{"compound": "Sc-Nb-Pd compound ScNb₂Pd", "space_group": "P4/nmm, tetragonal", "method": "r²SCAN", "conventional cell volume (Z = 20) [Å³]": 1440}
{"compound": "boron phosphide", "space_group": "P-6m2, hexagonal", "method": "rev-vdW-DF2", "conventional cell volume (4 atoms) [Å³]": 63.85, "volume per atom [Å³]": 15.96}
{"compound": "Sr3Pt2Bi4", "space_group": "C2/m", "method": "r2SCAN+rVV10", "conventional cell volume [Å³]": 526.7, "number of formula units Z": 2, "volume per atom [Å³]": 29.26}
{"compound": "In₃PBi₂", "space_group": "P3m1, trigonal", "method": "r²SCAN", "conventional cell volume [Å³]": 203.9, "number of atoms in the cell": 6}
{"compound": "YGaN2", "space_group": "P-4m2", "method": "MACE-MPA-0+D3(BJ) (machine-learned potential)", "conventional cell volume (Z = 1) [Å³]": 58.37}
{"compound": "B2 lithium auride", "method": "PBEsol", "conventional cell volume [Å³]": 28.55, "number of formula units Z": 1, "volume per atom [Å³]": 14.28}
{"compound": "Cd₁₀SeSTe₈", "space_group": "Pm, monoclinic", "method": "r²SCAN", "conventional cell volume [Å³]": 670.9, "number of formula units Z": 1}
{"compound": "δ-tungsten mononitride", "method": "vdW-DF2", "conventional cell volume [Å³]": 22.20, "number of formula units Z": 1}
{"compound": "C24H14", "space_group": "P21/c", "method": "r2SCAN+rVV10", "conventional cell volume [Å³]": 692.4, "number of atoms in the cell": 76, "volume per atom [Å³]": 9.110}
{"compound": "diphosphorus trisulfide", "space_group": "Pnma, orthorhombic", "method": "rVV10", "conventional cell volume [Å³]": 423.4, "number of formula units Z": 4, "volume per atom [Å³]": 21.17}
{"compound": "ScHfP2", "space_group": "C2/m", "method": "HSE06", "conventional cell volume (Z = 2) [Å³]": 145.0, "volume per atom [Å³]": 18.12}
{"compound": "chromium phosphide", "space_group": "Cmcm, orthorhombic", "method": "TM", "conventional cell volume [Å³]": 91.77, "number of formula units Z": 4}
{"compound": "Sn4SiSe6", "space_group": "Cc", "method": "r2SCAN+rVV10", "conventional cell volume [Å³]": 1328, "number of atoms in the cell": 44}
{"compound": "Mn-Fe-Ni compound MnFe₃Ni₈", "space_group": "Fmmm, orthorhombic", "method": "r²SCAN", "conventional cell volume (Z = 4) [Å³]": 535.0}
{"compound": "Mn-Pd compound MnPd₃", "space_group": "P6₃/mmc, hexagonal", "method": "r²SCAN", "conventional cell volume [Å³]": 119.4, "number of formula units Z": 2, "volume per atom [Å³]": 14.92}
{"compound": "MnFe3Co2Ni2", "space_group": "C222", "method": "MEAM (force field)", "conventional cell volume (Z = 2) [Å³]": 183.8}
{"compound": "GdScH2Cl4", "space_group": "P-6m2", "method": "r2SCAN+rVV10", "conventional cell volume [Å³]": 147.4, "number of formula units Z": 1}
{"compound": "Nb₃AsTeI₅", "space_group": "Pm, monoclinic", "method": "r2SCAN+rVV10", "conventional cell volume [Å³]": 339.6, "number of formula units Z": 1, "volume per atom [Å³]": 33.96}
{"compound": "β-gallium nitride", "method": "LDA", "conventional cell volume (Z = 4) [Å³]": 89.80, "volume per atom [Å³]": 11.22}
{"compound": "Ba-Mg-Al compound Ba₂Mg₃Al", "space_group": "R-3m, rhombohedral", "method": "HSE06", "conventional cell volume (hexagonal axes) [Å³]": 572.6, "number of atoms in the cell": 18, "volume per atom [Å³]": 31.81}
{"compound": "RbMgBiCl₆ (rubidium magnesium bismuth chloride)", "space_group": "P312, trigonal", "method": "PBEsol+D3(BJ)", "remark": "doubtful: it relaxed to a cell whose proportions differ from the given one's by over 8%", "conventional cell volume [Å³]": 269.2, "number of formula units Z": 1}
{"compound": "CaBiSiO₄Cl", "space_group": "P2/c, monoclinic", "method": "r2SCAN+rVV10", "conventional cell volume [Å³]": 237.9, "number of formula units Z": 2, "volume per atom [Å³]": 14.87}
{"compound": "ThSe₂Br₂", "space_group": "P-1, triclinic", "method": "r2SCAN+rVV10", "conventional cell volume [Å³]": 326.2, "number of atoms in the cell": 10}
{"compound": "alpha-cristobalite SiO2", "space_group": "P41212", "method": "Vashishta (force field)", "conventional cell volume [Å³]": 162.5, "number of formula units Z": 4}